Computed values

HSE06 hybrid DFT gives Te on the Cd site (TeCd) in ordered Mg0.25Cd0.75Te (#38) (site 2a at 0 0 0.5) a (2+/+) level relative to the valence band maximum of 0.28 eV, a (2+/+) level's depth below the conduction band minimum of 1.64 eV, a (+/0) level relative to the valence band maximum of 0.52 eV, a (+/0) level's depth below the conduction band minimum of 1.39 eV, a (0/−) level relative to the valence band maximum of 1.52 eV and a (0/−) level's depth below the conduction band minimum of 0.40 eV.

HSE06 hybrid DFT gives Tm on the Cd site (TmCd) in stannite CdCu2GeSe4 (remark: 4f levels left out) a (+/0) level relative to the valence band maximum of 0.85 eV and a (+/0) level's depth below the conduction band minimum of 0.00 eV.

HSE06 hybrid DFT gives interstitial C in amorphous Y2O3 (mean over sites) (remark: this method failed its lab check; a learned potential made the glass) a (0/−) level relative to the valence band maximum of 3.35 eV, a (0/−) level's depth below the conduction band minimum of 1.81 eV, a (−/2−) level relative to the valence band maximum of 3.66 eV, a (−/2−) level's depth below the conduction band minimum of 1.50 eV, a (2−/3−) level relative to the valence band maximum of 4.35 eV and a (2−/3−) level's depth below the conduction band minimum of 0.80 eV.

r2SCAN with HSE06 band edges predicts that Si on the B site (SiB) in TaCsB2O6 (#31) has a (+/0) level relative to the valence band maximum of 3.20 eV, a (+/0) level's depth below the conduction band minimum of 1.74 eV, a (0/−) level relative to the valence band maximum of 3.35 eV and a (0/−) level's depth below the conduction band minimum of 1.59 eV.

HSE06 hybrid DFT predicts that a Zn-site vacancy (VZn) in ordered ZnTe0.2Se0.8 (#119) (site 4e at 0 0 0.19) has a (0/−) level relative to the valence band maximum of 0.63 eV, a (0/−) level's depth below the conduction band minimum of 1.44 eV, a (−/2−) level relative to the valence band maximum of 1.05 eV and a (−/2−) level's depth below the conduction band minimum of 1.02 eV.

HSE06 hybrid DFT predicts that C on O's site in Lu3B5O12 (Pmna) (site 4g at 0.25 0.66 0.25) (remark: further charges may be stable) has a (4+/2+) level relative to the valence band maximum of 1.85 eV, a (4+/2+) level's depth below the conduction band minimum of 5.32 eV, a (2+/+) level relative to the valence band maximum of 2.07 eV, a (2+/+) level's depth below the conduction band minimum of 5.10 eV, a (+/0) level relative to the valence band maximum of 2.57 eV and a (+/0) level's depth below the conduction band minimum of 4.60 eV.

r2SCAN meta-GGA gives S on C's site next to interstitial H in C (Fd-3m) a (+/0) level relative to the valence band maximum of 3.39 eV and a (0/−) level relative to the valence band maximum of 4.55 eV.

HSE06 hybrid DFT predicts that Al on Sn's site in Cu6SnWSe8 (F-43m) has a (0/−) level relative to the valence band maximum of 0.14 eV and a (0/−) level's depth below the conduction band minimum of 0.91 eV.

r2SCAN+rVV10 with HSE06 band edges predicts that interstitial H (H_i) in In2TeSe2 (#109) (remark: further charges may be stable) has a (+/−) level relative to the valence band maximum of 1.53 eV and a (+/−) level's depth below the conduction band minimum of 0.67 eV.

r2SCAN with HSE06 band edges predicts that a N self-interstitial (N_i) in Sr2CN2Cl2 (#12) has a (+/0) level relative to the valence band maximum of 2.93 eV, a (+/0) level's depth below the conduction band minimum of 2.53 eV, a (0/−) level relative to the valence band maximum of 3.15 eV, a (0/−) level's depth below the conduction band minimum of 2.32 eV, a (−/2−) level relative to the valence band maximum of 3.97 eV and a (−/2−) level's depth below the conduction band minimum of 1.49 eV.

r2SCAN+rVV10 with HSE06 band edges gives C on the As site (CAs) in luzonite-type In0.75Ga0.25As (#215) a (0/−) level relative to the valence band maximum of 0.03 eV and a (0/−) level's depth below the conduction band minimum of 0.55 eV.

DD-RSH-CAM gives Li on Ca's site in Ca3Ti2O7 (Cmc21) (site 8b at 0.19 0.24 0.08) a (+/−) level relative to the valence band maximum of 1.87 eV and a (+/−) level's depth below the conduction band minimum of 3.42 eV.

HSE06 hybrid DFT predicts that an In-site vacancy (VIn) in ordered In0.25Al0.75Sb (#215) has a (0/−) level relative to the valence band maximum of 0.38 eV, a (0/−) level's depth below the conduction band minimum of 1.12 eV, a (−/2−) level relative to the valence band maximum of 0.68 eV and a (−/2−) level's depth below the conduction band minimum of 0.83 eV.

HSE06 hybrid DFT predicts that a Si self-interstitial (Si_i) in coesite (SiO2) (#15) has a (4+/3+) level relative to the valence band maximum of 1.77 eV, a (4+/3+) level's depth below the conduction band minimum of 5.93 eV, a (3+/2+) level relative to the valence band maximum of 1.79 eV, a (3+/2+) level's depth below the conduction band minimum of 5.92 eV, a (2+/+) level relative to the valence band maximum of 3.54 eV and a (2+/+) level's depth below the conduction band minimum of 4.16 eV.

r2SCAN with HSE06 band edges gives Mn on the Er site (MnEr) in ErPO4 (#141) (remark: 4f levels left out) a (0/−) level relative to the valence band maximum of 1.94 eV, a (0/−) level's depth below the conduction band minimum of 6.15 eV, a (−/3−) level relative to the valence band maximum of 7.81 eV, a (−/3−) level's depth below the conduction band minimum of 0.28 eV, a (3−/4−) level relative to the valence band maximum of 7.91 eV and a (3−/4−) level's depth below the conduction band minimum of 0.18 eV.

HSE06 hybrid DFT gives a Ge-site vacancy (VGe) in GeP2 (#55) (site 4h at 0.2 0.77 0.5) (remark: further charges may be stable) a (0/−) level relative to the valence band maximum of 1.41 eV and a (0/−) level's depth below the conduction band minimum of 0.23 eV.

HSE06 hybrid DFT gives interstitial N (N_i) in 2H-WSe2 a (+/0) level relative to the valence band maximum of 0.15 eV, a (+/0) level's depth below the conduction band minimum of 1.37 eV, a (0/−) level relative to the valence band maximum of 0.75 eV and a (0/−) level's depth below the conduction band minimum of 0.77 eV.

HSE06 hybrid DFT gives a Be-site vacancy (VBe) in BeNa2SiO4 (#14) a (−/2−) level relative to the valence band maximum of 2.24 eV and a (−/2−) level's depth below the conduction band minimum of 4.29 eV.

r2SCAN meta-GGA predicts that a N–vacancy defect pair (NO–VO) in hexagonal La2O3 (#164) (remark: the host may rearrange around N_O–v_O(+8); N_O–v_O(+8) may not be converged; N_O–v_O(+7) has rearranged away from the named sites; N_O–v_O(+7) may not be converged; a level of N_O–v_O may be missing) has a (8+/7+) level relative to the valence band maximum of -0.39 eV.

r2SCAN with HSE06 band edges predicts that Te vacancy in Cu2MgSiTeSe3 (Cm) (remark: further charges may be stable) has a (2+/+) level relative to the valence band maximum of 0.17 eV, a (2+/+) level's depth below the conduction band minimum of 1.61 eV, a (+/0) level relative to the valence band maximum of 0.42 eV and a (+/0) level's depth below the conduction band minimum of 1.35 eV.

r2SCAN with HSE06 band edges gives P on Si's site in Cu2HgSiSe4 (Pmn21) a (+/0) level relative to the valence band maximum of 1.02 eV and a (+/0) level's depth below the conduction band minimum of 0.02 eV.

PBE0 gives a Ca–Ca defect pair (CaAl–CaAl) in corundum (Al2O3) (remark: the host may rearrange around Ca_Al–Ca_Al(+2); the host may rearrange around Ca_Al–Ca_Al(+1)) a (2+/+) level relative to the valence band maximum of 0.67 eV.

HSE06 hybrid DFT predicts that a Ga–Si defect pair (GaHf–SiHf) in ordered Hf0.5Zr0.5O2 (#7) (an ordered alloy) has a (0/−) level relative to the valence band maximum of 1.14 eV and a (0/−) level's depth below the conduction band minimum of 4.45 eV.

HSE06 hybrid DFT predicts that W on La's site in La2WO6 (Pmn21) (site 4b at 0.16 0.01 0.51) (remark: further charges may be stable) has a (3+/2+) level relative to the valence band maximum of 3.15 eV and a (3+/2+) level's depth below the conduction band minimum of 1.19 eV.